Simulation summary

compound & symmetry & case & theory & WF [eV] \\
\hline
Np2Se5 & P4_2/nmc & (001)-oriented surface, terminated by 2 Se over Np & DFT (r2SCAN) & 4.8 \\
Y3Pd2Zn9 & Immm & (012)-oriented surface & DFT (r2SCAN) & 3.8 \\